Computed values

| formula | symmetry | system | functional | work function [eV] |
|---|---|---|---|---|
| hexagonal CaCuAs(10-10) | P-62m | 11.7 Å thick | LDA | 2.52 |